Calculated properties

BEEF-vdW predicts that Fe2Al3Si [Fd-3m] has a unit cell volume of 1242 Å³ and a number of atoms in the cell of 96.

GGA-PBEsol gives Al3BP4 [P63mc] a unit cell volume of 287.9 Å³, a number of formula units Z of 2 and a volume per atom of 17.99 Å³.

GGA-PBEsol gives NbRuCo2 [Pmm2] a unit cell volume (Z = 3) of 149.8 Å³.

r²SCAN gives La5Au2Sb [I4/mcm] a unit cell volume of 989.8 Å³, a number of atoms in the cell of 32 and a volume per atom of 30.93 Å³.

DFT-LDA predicts that NbReS4 [P-6m2] has a unit cell volume of 103.4 Å³, a number of atoms in the cell of 6 and a volume per atom of 17.24 Å³.

rVV10 gives ScReMn2Fe6Ge2 [P3m1] a unit cell volume of 157.4 Å³ and a number of atoms in the cell of 12.

r²SCAN predicts that TlAlP2S7 [C2] has a unit cell volume of 523.8 Å³ and a number of formula units Z of 2.

HSE gives Li4TeO5 [I4/m] a unit cell volume of 187.4 Å³ and a number of formula units Z of 2.